We ran DFT (r2SCAN) on Mg4ZnGa (P4/mmm) and found that its shear modulus G is 19.8 GPa, its Young's modulus is 52.3 GPa, its ν is 0.32, its D_calc is 3.28 g/cc, its B is 47.9 GPa and its universal anisotropy is 2.6.

When scandium selenide (Sc6Se5) (C2/m, no. 12) is calculated with DFT (r2SCAN), the shear modulus G is 38 GPa and the Young's modulus is 98 GPa.

We ran DFT (r2SCAN) on calcium scandium zirconium oxide (Ca4Sc7ZrO16) (Pmc2_1, no. 26) and found that its shear modulus G is 90 GPa and its Young's modulus is 226 GPa.

When the Nb-Mn-Ru compound Nb3MnRu4 (Pmmm, no. 47) is calculated with DFT (r2SCAN), the shear modulus G is 88.3 GPa, the Young's modulus is 235 GPa, the ν is 0.33, the D_calc is 9.98 g/cc, the B is 232 GPa and the universal anisotropy is 0.17.

We ran r2SCAN+rVV10 on sodium magnesium aluminum telluride (NaMgAl13Te20) (P1, no. 1) and found that its shear modulus G is 16 GPa and its Young's modulus is 38 GPa.

We ran DFT (r2SCAN) on strontium silver fluoride (SrAgF4) (I4/mcm, no. 140) and found that its shear modulus G is 26.7 GPa, its Young's modulus is 70.8 GPa, its ν is 0.32, its D_calc is 4.89 g/cc, its B is 66.7 GPa and its universal anisotropy is 0.11.

We ran DFT (r2SCAN) on the Sc-Pd-Pt-Al compound ScPdPtAl (F-43m, no. 216) and found that its shear modulus G is 39.2 GPa, its Young's modulus is 109 GPa, its ν is 0.39, its D_calc is 9.73 g/cc, its B is 158 GPa and its universal anisotropy is 0.93.

When the Dy-Ni-Al compound Dy2Ni2Al (Immm, no. 71) is calculated with DFT (r2SCAN), the shear modulus G is 38.5 GPa, the Young's modulus is 102 GPa, the ν is 0.33, the D_calc is 8.48 g/cc, the B is 97.9 GPa and the universal anisotropy is 0.58.

We ran DFT (r2SCAN) on niobium vanadium iridium germanide (NbVIr2Ge2) (Pm, no. 6) and found that its shear modulus G is 78.2 GPa, its Young's modulus is 208 GPa, its ν is 0.33, its D_calc is 10.9 g/cc, its B is 204 GPa and its universal anisotropy is 0.30.

We ran DFT (r2SCAN) on strontium iridium silicide (SrIr2Si2) (I4/mmm, no. 139) (no spin) and found that its shear modulus G is 91.4 GPa and its Young's modulus is 216 GPa.

When Bi2F4O (C2/c, no. 15) is calculated with r2SCAN+rVV10, the shear modulus G is 32 GPa and the Young's modulus is 83 GPa.

When titanium vanadium carbide (TiVC2) (R-3m, no. 166) is calculated with DFT-PBEsol, the shear modulus G is 218 GPa and the Young's modulus is 526 GPa.

We ran DFT (r2SCAN) on TaMn2 (P63/mmc) and found that its shear modulus G is 115 GPa and its Young's modulus is 261 GPa.

We ran DFT (r2SCAN) on the Mn-Pd compound Mn3Pd2 (Immm, no. 71) and found that its shear modulus G is 62 GPa and its Young's modulus is 160 GPa.

We ran DFT (r2SCAN) on NiAl2S4 (P4122) and found that its shear modulus G is 54.1 GPa, its Young's modulus is 138 GPa, its ν is 0.27, its D_calc is 3.28 g/cc, its B is 101 GPa and its universal anisotropy is 0.60.

When tantalum vanadium nitride (TaV2N) (C2/m, no. 12) is calculated with DFT (r2SCAN), the shear modulus G is 120 GPa, the Young's modulus is 310 GPa, the ν is 0.29, the D_calc is 9.99 g/cc, the B is 251 GPa and the universal anisotropy is 0.31.

As measured, MnSO4·5H2O (P-1) has a density of 2.103 g/cm³ (288 K). When jokokuite (MnSO4·5H2O) is calculated with r2SCAN+U+rVV10, the shear modulus G is 15.5 GPa, the Young's modulus is 41.0 GPa, the ν is 0.32, the D_calc is 2.20 g/cc, the B is 36.6 GPa and the universal anisotropy is 0.54.

We ran r2SCAN+rVV10 on C5H6Br2S5 (P-1, no. 2) and found that its shear modulus G is 5.6 GPa, its Young's modulus is 14.2 GPa, its ν is 0.27, its D_calc is 2.29 g/cc, its B is 9.6 GPa and its universal anisotropy is 4.4.

We ran r2SCAN+rVV10 on magnesium thallium tin arsenide (Mg2TlSn2As5) (C222, no. 21) and found that its shear modulus G is 24 GPa and its Young's modulus is 63 GPa.

When B12C2Si (Cm, no. 8) is calculated with DFT (r2SCAN), the shear modulus G is 166 GPa and the Young's modulus is 403 GPa.

We ran DFT (r2SCAN) on strontium rhodium silicide (Sr2Rh2Si) (C2/c, no. 15) and found that its shear modulus G is 23.5 GPa, its Young's modulus is 62.4 GPa, its ν is 0.33, its D_calc is 6.00 g/cc, its B is 57.6 GPa and its universal anisotropy is 0.75.

We ran DFT (r2SCAN) on magnesium zirconium oxide (Mg2Zr5O12) (P-1, no. 2) and found that its shear modulus G is 76 GPa and its Young's modulus is 200 GPa.

We ran DFT (r2SCAN) on the Sc-Nb-Zn compound Sc2NbZn6 (P6/mmm, no. 191) and found that its shear modulus G is 71.1 GPa, its Young's modulus is 174 GPa, its ν is 0.22, its D_calc is 6.51 g/cc, its B is 104 GPa and its universal anisotropy is 0.15.

When Ca3Au3In (Pnma) is calculated with DFT (r2SCAN), the shear modulus G is 21.3 GPa, the Young's modulus is 56.9 GPa, the ν is 0.33, the D_calc is 8.03 g/cc, the B is 55.9 GPa and the universal anisotropy is 0.98.

We ran DFT (r2SCAN) on manganese tantalum silicide (Mn2TaSi) (Fm-3m, no. 225) and found that its shear modulus G is 129 GPa and its Young's modulus is 331 GPa.

We ran DFT (r2SCAN) on the Mn-Ni-Al compound MnNi2Al3 (P-3m1, no. 164) and found that its shear modulus G is 56 GPa and its Young's modulus is 148 GPa.

When C9H11AlO2Se (P-1) is calculated with r2SCAN+rVV10, the shear modulus G is 4.7 GPa, the Young's modulus is 12.2 GPa, the ν is 0.30, the D_calc is 1.68 g/cc, the B is 9.8 GPa and the universal anisotropy is 2.5.

When hafnium tin carbide (Hf3SnC) (Cmcm, no. 63) is calculated with DFT (r2SCAN), the shear modulus G is 83 GPa and the Young's modulus is 209 GPa.

We ran DFT (r2SCAN) on Zr2SeS2 (C2/m) and found that its shear modulus G is 46.6 GPa, its Young's modulus is 117 GPa, its ν is 0.25, its D_calc is 5.03 g/cc, its B is 78.6 GPa and its universal anisotropy is 0.73.

We ran DFT (r2SCAN) on the Nb-Co-Rh compound NbCo2Rh (P4/mmm, no. 123) and found that its shear modulus G is 103 GPa, its Young's modulus is 265 GPa, its ν is 0.29, its D_calc is 10 g/cc, its B is 204 GPa and its universal anisotropy is 1.5.

When Mg2ZrCu (P4/nmm) is calculated with DFT (r2SCAN), the shear modulus G is 41 GPa and the Young's modulus is 100 GPa.

We ran r2SCAN+U on yttrium iron aluminum oxide (Y2FeAlO6) (P2_1/c, no. 14) and found that its shear modulus G is 106 GPa, its Young's modulus is 271 GPa, its ν is 0.28, its D_calc is 5.50 g/cc, its B is 203 GPa and its universal anisotropy is 0.15.